Computed values

r2SCAN meta-GGA gives CdCN2 (R-3m) (+0.75% uniaxial strain along [11-20]) a wavenumber of the lowest-lying optical phonon at the Brillouin zone centre (negative if imaginary) of 191.3 1/cm, an average ε_∞ of 4.140 and a polarization-averaged long-wavelength refractive index of 2.035.

r²SCAN+rVV10 with HSE06 band edges predicts that the antifluorite Na2Te(110)/tetragonal BaTiO3(110) interface has a ΔE_v (film relative to the substrate) of 1.89 eV and a ΔE_c (film relative to the substrate) of 1.33 eV.

r2SCAN meta-GGA predicts that Mg30NiMnO32 (P4/mmm) has a site-averaged Ni spin moment (incl. induced contributions) of 1.92 μ_B and a site-averaged Mn spin moment (incl. induced contributions) of 4.91 μ_B.

SevenNet-0+D3(BJ) (machine-learned potential) predicts that C8H9BrN2O3 (P-1) (remark: doubtful: it relaxed to a cell whose proportions differ from the given one's by over 8%) has a ΔE_f of -0.41 eV per atom.

r²SCAN+rVV10 with HSE06 band edges gives a V_Mg center in Mg2HgTe3 (Cc) (site 4a at 0.0 0.25 0.5, in the growth that favours it most) (remark: further charges may be stable) a defect formation energy at mid-gap of 1.26 eV.

r²SCAN+rVV10 gives Pnnm PtGe2(110) on Fm-3m Na2Te(110) a minimum interfacial distance of 2.73 angstrom and an interface dipole (ID) of 0.822 eV.

vdW-DF3-opt2 gives WPt5 (Amm2) a density of states within about 0.2 eV of the Fermi energy of 0.931 states/eV per atom.

HSEsol predicts that Pt3Cu2Ge (Cmmm) has a wavenumber of the lowest-lying optical phonon at the Brillouin zone centre (negative if imaginary) of 54.53 1/cm.

LAK gives Rb2PdCl4 (P4/mmm) (on the lattice of K2PdCl4) a theoretical band-gap energy of 1.59 eV.

PET-MAD-S 1.6+D3(BJ) (machine-learned potential) predicts that In5NP2As2 (R3m) (at 1 GPa) has a wavenumber of the lowest-lying optical phonon at the Brillouin zone centre (negative if imaginary) of 32.01 1/cm.

r²SCAN+rVV10 gives Ra2NF (R-3m) a distance to the convex hull of 10 meV atom⁻¹, a cohesive energy of 4.08 eV per atom, a ρ of 8.11 g/cm³ and a SOC-corrected formation energy of -1.825 eV per atom.

r²SCAN+rVV10 with HSE06 band edges predicts that the Cr(110)/YF3(001) (β-YF3 structure) interface has a Schottky barrier to the conduction band of 3.47 eV.